First-principles data

Pt4Ag7 (Cm) by r2SCAN => Pt 5d PDOS at E_F (states/eV/Pt atom) 0.64, Ag 4d PDOS at E_F (states/eV/Ag atom) 0.055
LaRhZn2 (Cmcm) by r2SCAN => La 5d PDOS at E_F (states/eV/La atom) 0.66, La 4f PDOS at E_F (states/eV/La atom) 0.11, Rh 4d PDOS at E_F (states/eV/Rh atom) 0.34, Zn 3d PDOS at E_F (states/eV/Zn atom) 0.008
Rh4Ni3Cr (Pmma, No. 51) by r2SCAN => Cr 3d PDOS at E_F (states/eV/Cr atom) 1.08, Ni 3d PDOS at E_F (states/eV/Ni atom) 1.33, Rh 4d PDOS at E_F (states/eV/Rh atom) 0.93
Mo4WNb (Cmmm, No. 65) by r2SCAN => Nb 4d PDOS at E_F (states/eV/Nb atom) 0.42, W 5d PDOS at E_F (states/eV/W atom) 0.37, Mo 4d PDOS at E_F (states/eV/Mo atom) 0.39
IrCr3Nb2 (P63/mmc, No. 194) by r2SCAN => Nb 4d PDOS at E_F (states/eV/Nb atom) 0.97, Cr 3d PDOS at E_F (states/eV/Cr atom) 0.72, Ir 5d PDOS at E_F (states/eV/Ir atom) 0.42
AgIrSr3 (C2/m, No. 12) by r2SCAN => Sr 4d PDOS at E_F (states/eV/Sr atom) 0.50, Ir 5d PDOS at E_F (states/eV/Ir atom) 0.37, Ag 4d PDOS at E_F (states/eV/Ag atom) 0.016
Zn5Tm (P63/mmc, No. 194) by r2SCAN => Tm 5d PDOS at E_F (states/eV/Tm atom) 0.71, Zn 3d PDOS at E_F (states/eV/Zn atom) 0.007
Pd2La2Se (R-3m, No. 166) by r2SCAN+rVV10 => La 5d PDOS at E_F (states/eV/La atom) 0.17, La 4f PDOS at E_F (states/eV/La atom) 0.017, Pd 4d PDOS at E_F (states/eV/Pd atom) 0.041, Se 4p PDOS at E_F (states/eV/Se atom) 0.031